Q: What does r2SCAN+rVV10 give for AuAgBr3Cl (space group Cc, no. 9)?
A: The volume of the conventional unit cell is 647.5 Å³, the number of formula units Z is 4 and the volume per atom is 26.98 Å³.

Task: estimate the PBE0 result for cubic AlLiK2F6.
Answer: volume of the conventional unit cell 489.6 Å³ and number of atoms in the cell 40